Task: estimate the PET-OMat-S (machine-learned potential) result for monoclinic IrSbP [No. 14].
Answer: volume of the conventional unit cell 227.6 Å³ and number of atoms in the cell 12

Task: estimate the r2SCAN result for orthorhombic Sc-Zr-Pd compound ScZr2Pd [No. 63].
Answer: volume of the conventional unit cell 337.4 Å³ and number of atoms in the cell 16

Q: What does r2SCAN give for hexagonal CaCuB (calcium copper boride) [No. 187]?
A: The volume of the conventional unit cell (3 atoms) is 48.09 Å³.

Q: What does HSE06 give for ZrTiGe2Te2 [P4mm]?
A: The volume of the conventional unit cell (6 atoms) is 121.7 Å³ and the volume per atom is 20.29 Å³.

Task: estimate the r2SCAN result for h-ZrRuP [P-62m].
Answer: volume of the conventional unit cell 137.0 Å³ and number of atoms in the cell 9

Task: estimate the r²SCAN+rVV10 result for monoclinic anhydrous magnesium oxalate [No. 14].
Answer: volume of the conventional unit cell (Z = 2) 137.9 Å³

Task: estimate the GFN1-xTB (tight binding) result for monoclinic In3AlN4 (indium aluminum nitride) [No. 7].
Answer: volume of the conventional unit cell 256.3 Å³ and number of formula units Z 2

Task: estimate the r2SCAN result for Na2TlAs [Fm-3m].
Answer: volume of the conventional unit cell (16 atoms) 378.4 Å³ and volume per atom 23.65 Å³

Task: estimate the r²SCAN+rVV10 result for monoclinic C16H14Cl2N2O2 [No. 14].
Answer: volume of the conventional unit cell (Z = 2) 709.2 Å³

Task: estimate the PBE result for CaGa [Cmcm].
Answer: volume of the conventional unit cell 210.2 Å³ and number of formula units Z 4

Task: estimate the PET-MAD-S 1.6 (machine-learned potential) result for cubic Zr-Ag compound ZrAg [No. 221].
Answer: volume of the conventional unit cell 40.74 Å³ and number of formula units Z 1

Task: estimate the r²SCAN+U result for rhombohedral CuNi2GeO6 [No. 146].
Answer: volume of the conventional unit cell (hexagonal axes, Z = 3) 282.9 Å³ and volume per atom 9.430 Å³

Task: estimate the r2SCAN result for cubic Ba-Y-Pd compound BaY3Pd [No. 221].
Answer: volume of the conventional unit cell (5 atoms) 177.0 Å³

Task: estimate the r²SCAN+U+rVV10 result for tetragonal vanadium(IV) fluoride [No. 139].
Answer: volume of the conventional unit cell 117.1 Å³ and number of formula units Z 2

Task: estimate the BEEF-vdW result for tetragonal Ni-Au-Zn compound NiAu2Zn3 [No. 123].
Answer: volume of the conventional unit cell 91.41 Å³, number of formula units Z 1 and volume per atom 15.24 Å³

Q: What does PBEsol give for trigonal HfNbTiN3 (hafnium niobium titanium nitride) [No. 149]?
A: The volume of the conventional unit cell is 129.2 Å³ and the number of atoms in the cell is 12.

Task: estimate the MACE-MPA-0 (machine-learned potential) result for orthorhombic SnGe3C [No. 44].
Answer: volume of the conventional unit cell (Z = 4) 383.5 Å³

Q: What does r2SCAN give for tetragonal Ni9InSb2 (nickel indium antimonide) [No. 123]?
A: The volume of the conventional unit cell (Z = 1) is 150.6 Å³ and the volume per atom is 12.55 Å³.

Task: estimate the LDA result for rhombohedral Ag-Al compound Ag4Al3 [No. 146].
Answer: volume of the conventional unit cell (hexagonal axes) 330.5 Å³, number of formula units Z 3 and volume per atom 15.74 Å³

Task: estimate the PET-OMat-S (machine-learned potential) result for Hf2ZrTiSi4 [Pmm2].
Answer: volume of the conventional unit cell 137.8 Å³, number of atoms in the cell 8 and volume per atom 17.22 Å³

Q: What does MACE-MPA-0 (machine-learned potential) give for monoclinic AgYS2O8 [No. 12] (remark: doubtful: it relaxed to a cell whose proportions differ from the given one's by over 8%)?
A: The volume of the conventional unit cell (Z = 2) is 409.3 Å³.

Q: What does r²SCAN+rVV10 give for V2MoSe6 [P63/mmc]?
A: The volume of the conventional unit cell (18 atoms) is 371.2 Å³.

Task: estimate the PBEsol result for rock-salt BaTe [Fm-3m].
Answer: volume of the conventional unit cell 336.8 Å³ and number of formula units Z 4

Q: What does SevenNet-0 (machine-learned potential) give for Ge3Si [Imm2]?
A: The volume of the conventional unit cell (16 atoms) is 365.1 Å³ and the volume per atom is 22.82 Å³.

Task: estimate the PBEsol result for TiRh3 [Pm-3m].
Answer: volume of the conventional unit cell 54.92 Å³ and number of atoms in the cell 4

Q: What does PBEsol give for Hf2NbN3 [Immm]?
A: The volume of the conventional unit cell (Z = 2) is 132.7 Å³ and the volume per atom is 11.06 Å³.

Q: What does HISS give for orthorhombic Pt-Ag-Cu compound PtAg2Cu [No. 65]?
A: The volume of the conventional unit cell is 125.0 Å³ and the number of atoms in the cell is 8.

Q: What does PBE give for rhombohedral Sb5As3 [No. 160]?
A: The volume of the conventional unit cell (hexagonal axes, 24 atoms) is 681.0 Å³.

Q: What does LDA give for Ni3In2Se2 shandite?
A: The volume of the conventional unit cell (hexagonal axes, Z = 3) is 337.9 Å³.

Task: estimate the SevenNet-0 (machine-learned potential) result for IrCu [P-6m2].
Answer: volume of the conventional unit cell 27.13 Å³ and number of formula units Z 1

Task: estimate the r²SCAN+SOC result for orthorhombic Mg-Pd-Al compound Mg2Pd2Al [No. 71].
Answer: volume of the conventional unit cell 173.2 Å³ and number of formula units Z 2

Q: What does GFN1-xTB (tight binding) give for orthorhombic InGa3P3Sb [No. 25]?
A: The volume of the conventional unit cell is 194.5 Å³ and the number of atoms in the cell is 8.